First-principles data

Ag3TeSe3Br (space group R3m) by r2SCAN => unit cell volume (hexagonal axes) 687.0 Å³, number of formula units Z 3
KSrIr4Ge4 (space group P4/mmm) by r2SCAN => unit cell volume (10 atoms) 197.9 Å³
Mg4SSe3 (space group Amm2) by HSE06 => unit cell volume 404.8 Å³, number of formula units Z 2, volume per atom 25.30 Å³
ThFe8Al4 (space group I4/mmm) by r2SCAN => unit cell volume (Z = 2) 371.5 Å³